DFT results

DyEr2In3Te6 [C2/m] by r2SCAN+rVV10 (remark: 4f levels left out) → energy above the ground-state hull 22 meV atom⁻¹, DOS at the Fermi level 0.015 per eV per atom, unenhanced Sommerfeld coefficient γ 0.4 mJ/(mol K²), mass density 6.78 g/cc, DFT+SOC formation energy -1.108 eV atom⁻¹
YTiAu2Ge2 [P3m1] by PBEsol+DMFT → electronic specific heat coefficient 23.376 mJ/(mol K²)
La2CrSi2 [C2/m, no. 12] by r²SCAN → energy above the ground-state hull 27 meV atom⁻¹, cohesive energy 4.76 eV atom⁻¹, DOS at the Fermi level 0.12 per eV per atom, unenhanced Sommerfeld coefficient γ 1.40 mJ/(mol K²), mass density 5.43 g/cc
Zn3SiO5 [P21] by r2SCAN, harmonic → r2SCAN first phonon gap ω_top/ω_bottom (no gap = 1) 1.12, r2SCAN-calculated energy of zero-point motion 74.7 meV atom⁻¹, S_vib(298 K, r2SCAN) 171.9 J/(mol K)
Ba4Pt2Bi5 [P2/m, no. 10] by r2SCAN+rVV10 → energy above the ground-state hull 44 meV atom⁻¹, cohesive energy 3.95 eV atom⁻¹, DOS at the Fermi level 0.35 per eV per atom, unenhanced Sommerfeld coefficient γ 9.2 mJ/(mol K²), mass density 8.76 g/cc, DFT+SOC formation energy -0.860 eV atom⁻¹
Y2Ni2Te [P-6m2], +2% biaxial strain in the (0001) plane by PBEsol+DMFT → electronic specific heat coefficient 10.420 mJ/(mol K²)
PtCu3 [Cmmm, no. 65] by PBEsol → lowest ω_opt(Γ) (< 0 if imaginary) 79.24 cm-1, mean linear expansion coefficient α at 300 K 11.48 ppm/°C, mean Gruneisen parameter ⟨γ⟩ (300 K) 2.120, constant-pressure heat capacity at 300 K 97.64 J/(mol K), absolute entropy at 298.15 K 136.92 J/(mol K)
BaSrIrGa [R3m] by r2SCAN+rVV10 → energy above the ground-state hull 4 meV atom⁻¹, cohesive energy 4.15 eV atom⁻¹, DOS at the Fermi level 0.57 per eV per atom, unenhanced Sommerfeld coefficient γ 5.36 mJ/(mol K²), mass density 5.89 g/cc, DFT+SOC formation energy -0.437 eV atom⁻¹
Zr3CTe3 [P2_1/m, no. 11] by r²SCAN → energy above the ground-state hull 40 meV atom⁻¹, cohesive energy 5.52 eV atom⁻¹, DOS at the Fermi level 0.27 per eV per atom, unenhanced Sommerfeld coefficient γ 4.41 mJ/(mol K²), mass density 6.77 g/cc, DFT+SOC formation energy -1.015 eV atom⁻¹
Ca3Lu4O9 [R3, no. 146] by r²SCAN → S_vib(50 K) 27 J/(mol K), S_vib(100 K) 101 J/(mol K), S_vib(200 K) 250 J/(mol K), S_vib(298 K) 371 J/(mol K), S_vib(600 K) 622 J/(mol K), S_vib(1000 K) 819 J/(mol K)
BaCoAuP [P4/nmm] by PBEsol+DMFT → electronic specific heat coefficient 12.180 mJ/(mol K²)
metavariscite-type InPO4·2H2O by r²SCAN → S_vib(50 K) 12 J/(mol K), S_vib(100 K) 43 J/(mol K), S_vib(200 K) 108 J/(mol K), S_vib(298 K) 164 J/(mol K), S_vib(600 K) 300 J/(mol K), S_vib(1000 K) 422 J/(mol K)